DFT results

Within r²SCAN, Ir5Pt [Cmmm] is found to have a volume of the conventional unit cell of 172.6 Å³, a number of formula units Z of 2 and a volume per atom of 14.38 Å³.